DFT results

| formula | symmetry | theory | conventional cell volume (10 atoms) [Å³] |
|---|---|---|---|
| CaAg3Ga | I4mm | r2SCAN meta-GGA | 209.8 |